First-principles data

When Cd<sub>3</sub>PClI<sub>2</sub> in Pm is calculated with r2SCAN meta-GGA, the unit-cell volume is 244.9 Å³, the number of formula units Z is 1 and the volume per atom is 34.98 Å³. We ran PET-MAD-S 1.6 (machine-learned potential) on GaAlBAs3 in Imm2 and found that its unit cell volume is 235.2 Å³ and its number of atoms in the cell is 12. When IrP<sub>2</sub> in P2<sub>1</sub>/c is calculated with r2SCAN meta-GGA, the unit cell volume is 183.2 Å³, the number of formula units Z is 4 and the volume per atom is 15.27 Å³. We ran r2SCAN meta-GGA on Be<sub>2</sub>KBO<sub>3</sub>F<sub>2</sub> in R32 and found that its volume of the conventional unit cell (hexagonal axes, Z = 3) is 314.2 Å³ and its volume per atom is 11.64 Å³. We ran DFT (PBEsol) on Zn<sub>2</sub>RuZr<sub>3</sub> in P4/mmm and found that its cell volume V is 105.1 Å³, its number of formula units Z is 1 and its volume per atom is 17.51 Å³. We ran DFT (PBEsol) on Cd<sub>3</sub>Mg<sub>2</sub>Te<sub>5</sub> in R3m and found that its unit cell volume (hexagonal axes) is 1017 Å³ and its number of formula units Z is 3. We ran TM on Hg<sub>3</sub>MgTe<sub>4</sub> in P3m1 and found that its unit cell volume is 275.0 Å³ and its number of formula units Z is 1. When CuLi<sub>2</sub> in R3m is calculated with DFT (PBE), the unit cell volume (hexagonal axes, 9 atoms) is 127.8 Å³. We ran DFT (PBEsol) on ScFeLa<sub>2</sub>Se<sub>6</sub> in Fm-3m and found that its cell volume (40 atoms) is 911.8 Å³. When TaAs in P6<sub>3</sub>mc is calculated with r2SCAN meta-GGA, the unit-cell volume is 83.33 Å³ and the number of formula units Z is 2. We ran DFT (PBEsol) on TiVLiSe<sub>4</sub> in Cm and found that its cell volume is 268.7 Å³, its number of formula units Z is 2 and its volume per atom is 19.19 Å³. When Ba<sub>2</sub>K<sub>2</sub>AsP in P-4m2 is calculated with PET-OMat-S (machine-learned potential), the cell volume is 235.1 Å³ and the number of atoms in the cell is 6. We ran SevenNet-0 (machine-learned potential) on Cd<sub>4</sub>S<sub>2</sub>SeTe in Cm and found that its unit cell volume is 471.8 Å³ and its number of atoms in the cell is 16. When RbVTeO6 in P1 is calculated with r2SCAN meta-GGA, the unit-cell volume (Z = 4) is 501.1 Å³. When BiLa<sub>4</sub>P<sub>2</sub>Te in P2/m is calculated with HSE12s, the unit cell volume is 248.8 Å³, the number of atoms in the cell is 8 and the volume per atom is 31.11 Å³. When NbAg<sub>6</sub>SbSe<sub>6</sub>Te<sub>2</sub> in R3m is calculated with MACE-MPA-0 (machine-learned potential), the unit cell volume (hexagonal axes) is 1627 Å³ and the number of formula units Z is 3. When CaScTl6 in P4/mmm is calculated with r2SCAN meta-GGA, the unit cell volume is 211.9 Å³ and the number of atoms in the cell is 8. When GaInZn in P-1 is calculated with SOGGA11, the volume of the unit cell (6 atoms) is 127.4 Å³. When Sn<sub>2</sub>YMg in P4/mmm is calculated with HSEsol, the unit-cell volume is 95.39 Å³ and the number of atoms in the cell is 4. We ran MACE-MPA-0 (machine-learned potential) on W4GaGe in P4/mmm and found that its cell volume V (6 atoms) is 92.56 Å³ and its volume per atom is 15.43 Å³. When Sr<sub>4</sub>CaMg<sub>4</sub>Co<sub>3</sub>P<sub>8</sub>O<sub>32</sub> in P1 is calculated with r²SCAN+U, the unit cell volume (Z = 1) is 623.0 Å³. When Ti7Bi in I4/mmm is calculated with DFT (PBEsol), the unit cell volume (Z = 2) is 281.1 Å³. When Sr2CuSbO6 in I4/m is calculated with r²SCAN+U, the volume of the unit cell is 244.6 Å³ and the number of atoms in the cell is 20. When TiW3Cu4 in I4mm is calculated with PET-MAD-S 1.6 (machine-learned potential), the volume of the unit cell (16 atoms) is 224.2 Å³ and the volume per atom is 14.01 Å³. When PdIrMo in P2/m is calculated with r2SCAN meta-GGA, the conventional cell volume (12 atoms) is 177.7 Å³. When CdIn4Sb4Se in Cm is calculated with DFT (PBEsol), the unit-cell volume is 670.2 Å³, the number of formula units Z is 2 and the volume per atom is 33.51 Å³. We ran r2SCAN meta-GGA on LiNi3H4 in I4/mmm and found that its unit cell volume (16 atoms) is 99.84 Å³. We ran HSE06 hybrid DFT on ZrCsAsS in R3m and found that its unit cell volume (hexagonal axes, 12 atoms) is 328.8 Å³. When beta-TaRu is calculated with DFT (PBEsol), the unit-cell volume (Z = 1) is 30.91 Å³ and the volume per atom is 15.45 Å³. We ran r2SCAN meta-GGA on ScNaSe<sub>2</sub> in R-3m and found that its volume of the conventional unit cell (hexagonal axes) is 274.7 Å³ and its number of formula units Z is 3. We ran AM05 on Co<sub>4</sub>WTa in P-3m1 and found that its unit-cell volume is 141.6 Å³ and its number of formula units Z is 2. When Zn6As3BrCl2 in P31m is calculated with r²SCAN+D3(BJ), the unit cell volume is 287.2 Å³, the number of atoms in the cell is 12 and the volume per atom is 23.93 Å³.